Simulation summary

compound, symmetry, functional, bulk elastic modulus [GPa]
Ca2Bi2Se5, P-3m1, r2SCAN, 27
Au3SbS3, R3c, r2SCAN, 32
Sr4LaSe5, I4/mmm, r²SCAN+rVV10, 52
NbMnPd2, P4/mmm, r2SCAN, 163
Y15VO16(O2)8, Cm, r2SCAN, 156
ordered Hf0.2Ti0.8N, I4/m, r2SCAN, 285
NiPt3Si4, P21/m, r2SCAN, 189
LaNiCuGaSn, P4/nmm, r2SCAN, 97
Sc4NbN5, Immm, r2SCAN, 237
Ba3In5, Cmcm, r2SCAN, 32
Li2Ba7Sn2P12O40, P-1, MACE-MPA-0 (machine-learned potential), 36
La6BiAs2Se3, C2/m, r²SCAN+rVV10, 69